Calculated properties

Calculations on the Cu3Au-type Pt3Zn(100) surface (PtZn-terminated, with 2 Pt beneath) with r2SCAN meta-GGA yield a work function of 5.13 eV.